At the r²SCAN level, Ir2GaBiS6 in P21/m shows a calculated lowest direct energy gap with spin–orbit effects of 1.12 eV.

According to r²SCAN, Sc4Rh3Ir in I4/mmm has a DOS at EF of 0.27 per eV per atom.

According to r²SCAN, CaAl9ZrO18B in P63/m has a vibrational free energy F_vib at T = 50 K of 92 meV per atom, a vibrational free energy F_vib at T = 100 K of 91 meV per atom, a vibrational free energy F_vib at T = 200 K of 87 meV per atom, a vibrational free energy F_vib at T = 298 K of 78 meV per atom, a vibrational free energy F_vib at T = 600 K of 18 meV per atom and a vibrational free energy F_vib at T = 1000 K of -113 meV per atom.

At the r²SCAN level, a neutral Li vacancy (VLi) in AlAg11Li4 in I4/mmm (Li-rich) shows a defect formation energy of 1.26 eV.

At the r2SCAN+rVV10 level, monoclinic ZrO2 (110) with an orthorhombic PtF4 (010) overlayer shows a shortest interatomic distance across the interface of 2.04 Å.

At the r²SCAN level, stannite CZGS shows a slope of the CB edge energy vs. temperature at T = 300 K in a fixed cell of -0.20 meV/K, a ZPR_c at fixed lattice constants of -46 meV and a conduction band edge shift at 300 K (fixed lattice) of -82 meV.

At the r²SCAN level, Mo2Hf in Fd-3m (remark: metallic, and in good metals electrons carry most of the heat) shows an electronic contribution to the thermal conductivity at 300 K (Wiedemann–Franz law) of 60 W m-1 K-1, a Pugh's ratio B/G of 2.89, a vl of 5.12 km s⁻¹, a transverse speed of sound of 2.49 km s⁻¹, a Debye sound velocity vD of 2.80 km s⁻¹, a Debye temp. of 319 K and a κph,min of 0.82 W m-1 K-1.

At the r²SCAN level, Cu2Y3La in P4/mmm shows an electron occupation of the 3d subshell per copper atom of 9.7 and a DOS-weighted average of E − EF over occupied Cu 3d states of -3.19 eV.

According to r²SCAN, AlInCu2SeS3 in P1 (at 300 K) has a κ_lat (a axis) of 5.7 W m-1 K-1, a b-direction phonon thermal conductivity kph of 5.5 W m-1 K-1 and a lattice part of the thermal conductivity along c of 5.5 W m-1 K-1.

According to r²SCAN, In5ZnHf6 in Cmmm has a plasma energy of 4.75 eV, a r.m.s. Fermi speed of 5.47 ×10⁵ m/s, a figure of merit ρ0λ of 12.6 ×10⁻¹⁶ Ω m², a lowest plasma frequency ωp of 3.68 eV, a largest intraband plasma frequency of 5.23 eV and a ρλ product along the best axis of 10.7 ×10⁻¹⁶ Ω m².

At the r²SCAN level, olivine-type YNaGeO4 (at 300 K) shows a κ_lat (a axis) of 4.2 W m-1 K-1, a b-direction phonon thermal conductivity kph of 6.0 W m-1 K-1 and a lattice part of the thermal conductivity along c of 4.9 W m-1 K-1.

According to r²SCAN, lanthanum yttrium sulfide in P21/m has a mean La on-site force constant of 116 N/m, a mean Y on-site force constant of 132 N/m and a mean S on-site force constant of 99 N/m.

At the PET-OMat-S (machine-learned potential) level, Ni9GeSb2 in P4/mmm (-1% uniaxial strain along [001]) shows a strain energy Es of 0.551 meV per atom and a uniaxial stress σ (positive in tension) of -1.456 GPa.

According to r2SCAN+rVV10, AcSb2 in C2/m has a net magnetic moment μ of 0.00 Bohr magnetons per atom.

At the r²SCAN level, TlYP2S6 in P21 shows a me* (DOS) of 1.4 mₑ, an effective density of states for electrons at T = 300 K of 4.3e+19 per cm³, a CB1–CB2 separation of 0.39 eV, a hole eff. mass of 1.5 mₑ, an effective hole mass for density of states calculations of 2.6 mₑ and a 300 K effective density of valence-band states NV of 1e+20 per cm³.

At the r2SCAN + SOC level, CuSi2P3 in Imm2 (remark: The undoped crystal's own electrons and holes change the coefficient by 10 μV/K or more up to 10²⁰ per cm³ at 300 K, up to 10²⁰ at 600 K and up to 10²⁰ at 900 K, and the second set's often at heavier doping and lower temperature too. Those values, of which some even have their sign reversed, hang on the overlap, and on giving electrons and holes the same relaxation time. r2SCAN can close a real gap. HSE06 gives these bands a gap of 0.27 eV) shows a Seebeck coefficient Sa of the undoped material at 300 K of -16 μV/K, a Seebeck coefficient Sa of the undoped material at 600 K of -29 μV/K, a Seebeck coefficient Sa of the undoped material at 900 K of -37 μV/K, a Seebeck tensor component Sbb at 300 K without doping of -63 μV/K, a Seebeck tensor component Sbb at 600 K without doping of -94 μV/K and a Seebeck tensor component Sbb at 900 K without doping of -124 μV/K.

According to r2SCAN shifted to the HSE06 gap, CdNa2Cl4 in Pbam has a long-wavelength limit of the optical refractive index n∞ of 1.70, a high-frequency dielectric constant of 2.90, an optical constant n at 589 nm of 1.73, a long-wavelength Δn of 0.007, a birefringence Δn at 589 nm of 0.008 and an Abbe number (νd) of 40.

At the HSE level, the (001) surface of ZrNiGe in P4/nmm (12.8 Å film) (remark: doubtful: it includes the strain energy of another functional's geometry) shows a surface formation energy of 1.45 J m⁻².

At the DD-RSH-CAM level, a H interstitial defect (H_i) in Ta2Ba4O9 in P63/m shows a (+/−) thermodynamic transition level above the valence band edge of 4.79 eV and a (+/−) thermodynamic transition level below the conduction band edge of 2.34 eV.

At the r²SCAN level, Pd8YCa3 in R3m shows a volume-normalized absorption cross section of a small nanosphere in water (400–700 nm) of 20 μm²/μm³ and a volume-normalized absorption cross section of a small nanosphere in water (700–1350 nm) of 5.1 μm²/μm³.

According to HSE, Cu4B4TeSSe6 in P1 has an enthalpy of formation of -0.22 eV atom⁻¹.

At the HSE level, an Al vacancy (VAl) in AlGa7As8 in F-43m shows a (2−/3−) thermodynamic transition level above the valence band edge of 0.95 eV and a (2−/3−) thermodynamic transition level below the conduction band edge of 0.51 eV.

At the r²SCAN level, Ru19Y5P12 in P-62m shows an enthalpy of formation of -0.94 eV atom⁻¹.

At the r²SCAN level, La in R-3m shows an incompressibility of 24 GPa. In experiments on La (P63/mmc), the bulk modulus is 26.8 GPa.